Computed values

r2SCAN run on MgP₂ [Pna2₁, no. 33] finished: unit-cell volume = 275.7 Å³, number of atoms in the cell = 12
AM05 run on Rb₂CdZnF₆ [Fm3̄m, no. 225] finished: unit-cell volume (40 atoms) = 630.1 Å³, volume per atom = 15.75 Å³
MACE-MPA-0 (machine-learned potential) run on beta-brass (CuZn) [Pm-3m] finished: unit-cell volume (2 atoms) = 26.03 Å³, volume per atom = 13.01 Å³
r2SCAN run on NaLi₃Zr₂S₆ [C2/m, no. 12] finished: unit-cell volume = 452.4 Å³, number of atoms in the cell = 24
PET-OMat-S (machine-learned potential) run on MnFeZn4 [Immm] finished: unit-cell volume = 165.6 Å³, number of formula units Z = 2
LDA run on TiSnPtSe6 [P312] (remark: doubtful: it relaxed to a cell whose proportions differ from the given one's by over 8%) finished: unit-cell volume = 198.5 Å³, number of atoms in the cell = 9
PBEsol run on BaF₂ [P4/nmm, no. 129] finished: unit-cell volume = 105.9 Å³, number of formula units Z = 2, volume per atom = 17.65 Å³
r2SCAN+rVV10 run on La₃PTe₂ [C2/m, no. 12] finished: unit-cell volume (Z = 4) = 758.2 Å³, volume per atom = 31.59 Å³
r2SCAN run on Pd₅Au₇ [C2/m, no. 12] finished: unit-cell volume = 394.1 Å³, number of formula units Z = 2
r2SCAN run on Ti3Zn [P63/mmc] finished: unit-cell volume (Z = 2) = 129.8 Å³
PBE run on PdTe₂ [P3̄m1, no. 164] finished: unit-cell volume = 76.00 Å³, number of formula units Z = 1
PBE run on U2Rh3Si [R-3m] finished: unit-cell volume (hexagonal axes, Z = 3) = 303.8 Å³, volume per atom = 16.88 Å³